Calculated properties

BaCdNi4O8 (space group Imm2) / PBE+U / net moment 0.00 μB/formula unit
rhombohedral VRb2Te3O12 (space group R-3m, no. 166) / PBE+U (remark: another spin order may be lower) / total spin moment 1.01 μB per formula unit